DFT results

r2SCAN+U gives perovskite manganese titanate a volume of the conventional unit cell of 206.8 Å³ and a number of formula units Z of 4.

r²SCAN gives TaNb2Si2 in P4/mbm a volume of the conventional unit cell of 157.6 Å³ and a number of atoms in the cell of 10.

MACE-MPA-0+D3(BJ) (machine-learned potential) predicts that Ga4TeSe2S in Pm has a volume of the conventional unit cell of 202.1 Å³, a number of formula units Z of 1 and a volume per atom of 25.27 Å³.

PBEsol gives ordered In0.5Al0.5P0.75As0.25 in Amm2 a volume of the conventional unit cell (16 atoms) of 373.9 Å³ and a volume per atom of 23.37 Å³.